DFT results

Calculations on electrons in the conduction band of orthorhombic Ag1 Ba1 La1 Se1 Te2 (Cmcm) with r2SCAN + SOC yield a maximum PF/τ at 300 K of 3.5 ×10¹⁰ W/(m K² s), a maximum PF/τ at 600 K of 9.6 ×10¹⁰ W/(m K² s) and a maximum PF/τ at 900 K of 17 ×10¹⁰ W/(m K² s).
Calculations on monoclinic Ac1 F1 N1 (C2/m) with r2SCAN shifted to the HSE06 gap yield a calculated absorption onset relative to the band gap of 0.21 eV, a direct absorption edge (α = 10 μm⁻¹) of 3.59 eV, a 589 nm absorption coefficient due to k-conserving transitions of 5.6 per μm and an ideal solar cell efficiency η (thickness L = 0.5 μm, direct absorption) of 24.5 %.
With r2SCAN+rVV10 with independent particles and HSE06's gap, where absorption reaches 1 per μm, we obtain for orthorhombic Ga2 Ge1 S6 Sn1 (Fdd2) (geometry optimized at the r²SCAN+rVV10 level) a calculated optical gap of 2.80 eV.
With PET-OMat-S (machine-learned potential), we obtain for rhombohedral Au1 Br5 Li4 (R3m) an E$_{f}$ of -1.3 eV per atom.
With r2SCAN, we obtain for 6H-BaTcO$_{3}$ (remark: without LO-TO splitting) a highest optical phonon frequency at Γ of 740 cm⁻¹.
With r2SCAN shifted to the HSE06 gap, we obtain for AmCmV2O8 (I-4m2) a real part of the refractive index at 589 nm with the electric field perpendicular to c of 2.03 and a refractive index along the c axis at 589 nm of 2.18.
With r2SCAN+rVV10, we obtain for hexagonal Mo2 S1 Se3 (P$\bar{6}$m2) a cell volume per atom of 20 Å³ per atom.
With r2SCAN+D3(BJ), we obtain for tetragonal Cu2 S4 V1 (P$\bar{4}$2m) (+0.8% equibiaxial strain in (001)) a lowest zone-center optical phonon frequency (negative if imaginary) of 82.40 cm⁻¹.
With r2SCAN, we obtain for tetragonal Mo1 Ta6 (I4/mmm) (remark: metallic, and in good metals electrons carry most of the heat) a bulk modulus divided by modulus of rigidity of 3.44, a longitudinal sound velocity of 4.29 km/s, a shear wave velocity of 1.97 km/s, an average sound velocity of 2.22 km/s, a Debye temperature θ$_{D}$ of 253 K and a lower limit of lattice thermal conductivity of 0.68 W m-1 K-1.
Calculations on the As self-interstitial ($\mathrm{As_{i}}$) in cubic Al3 As4 In1 (P$\bar{4}$3m) with r2SCAN with HSE06 band edges (remark: further charges may be stable) yield a transition level ε(+1/-1) measured from the VBM of 1.23 eV and a transition level ε(+1/-1) measured down from the CBM of 0.95 eV.
Calculations on L10 MnGa with r2SCAN yield an elastic shear modulus of 69 GPa and an E of 168 GPa.
With r2SCAN+U, we obtain for monoclinic Ba$_{2}$CmWO$_{6}$ (C2/m) a cell volume per atom of 16 Å³ per atom.